Calculated properties

According to DFT-PBE, AuCd$_{4}$Li$_{2}$Zn (R3m) has a unit cell volume (hexagonal axes) of 443.8 Å³ and a number of formula units Z of 3.

According to DFT-PBEsol, vacancy-ordered double perovskite Rb2HfCl6 (Fm-3m) has a unit cell volume (Z = 4) of 1007 Å³.

According to PET-OMAD-S (machine-learned potential), Ag$_{2}$GeHgSe$_{2}$Te$_{2}$ (Ama2) has a unit cell volume of 923.1 Å³ and a number of atoms in the cell of 32.

According to DFT (LDA), CaCu$_{2}$Te$_{2}$ (P$\bar{3}$m1) has a unit cell volume (5 atoms) of 110.4 Å³.